DFT results

crystal & space group & functional & calculated least direct gap slope with log volume [eV] & hydrostatic bulk modulus [GPa] \\
\hline
Ta$_2$Zn$_3$O$_8$ & C2/c & r2SCAN & -4.40 & 129 \\
Cs$_3$BAs$_2$ & C2/c & r²SCAN+rVV10 & -0.42 & 16.3 \\
BaKAsO$_4$ & Pnma & r2SCAN & -5.36 & 52.9 \\
CaZrGeO5 & P-1 & r2SCAN & -2.67 & 104 \\